Computed values

With DFT (r2SCAN), we obtain for hexagonal Ti6ZnBi2 in No. 189 a unit cell volume (9 atoms) of 169.7 Å³. With PET-MAD-S 1.6 (machine-learned potential), we obtain for orthorhombic GaVO4 (gallium vanadate) in No. 63 a unit cell volume of 275.7 Å³ and a number of formula units Z of 4. With PBE+D3(BJ), we obtain for monoclinic PdNb2S3Se3 in No. 8 a unit cell volume (Z = 2) of 356.9 Å³. With DFT (r2SCAN), we obtain for tetragonal CdInGaSe4 in No. 82 a unit cell volume (14 atoms) of 384.5 Å³. With r2SCAN+rVV10, we obtain for tetragonal Sn(O2)2 in No. 141 a unit cell volume (Z = 4) of 307.8 Å³. Calculations on hexagonal LiMg in No. 187 with DFT-PBEsol yield a unit cell volume of 42.03 Å³ and a number of formula units Z of 1. With SevenNet-l3i5 (machine-learned potential), we obtain for Sr2AlTaO6 in P4/mmm a unit cell volume of 123.9 Å³ and a number of atoms in the cell of 10. With MACE-MPA-0 (machine-learned potential), we obtain for hexagonal Eu2AgCuAs2 in No. 187 a unit cell volume (6 atoms) of 138.4 Å³ and a volume per atom of 23.07 Å³. Calculations on Hf2CN in Pmmn with SevenNet-0 (machine-learned potential) yield a unit cell volume (8 atoms) of 97.03 Å³. With DFT (r2SCAN), we obtain for tetragonal ordered Ag3Ga0.5Al0.5 in No. 123 a unit cell volume of 134.3 Å³, a number of atoms in the cell of 8 and a volume per atom of 16.79 Å³. With r2SCAN+rVV10, we obtain for CsCl-type ScPd a unit cell volume of 35.34 Å³ and a number of formula units Z of 1. With PET-OMAD-S (machine-learned potential), we obtain for monoclinic Pt2AsP3 in No. 4 a unit cell volume of 192.0 Å³ and a number of formula units Z of 2. With OFR2, we obtain for tetragonal LaGaAl3 in No. 107 a unit cell volume of 202.8 Å³, a number of atoms in the cell of 10 and a volume per atom of 20.28 Å³. Calculations on monoclinic ScTa5C4 in No. 12 with DFT (r2SCAN) yield a unit cell volume of 261.6 Å³ and a number of formula units Z of 2. Calculations on orthorhombic CsZnAs in No. 63 with hybrid DFT (HSE06) yield a unit cell volume (Z = 4) of 375.3 Å³. Calculations on rhombohedral YNbCS in No. 160 with PET-MAD-S 1.6 (machine-learned potential) yield a unit cell volume (hexagonal axes, Z = 3) of 190.5 Å³.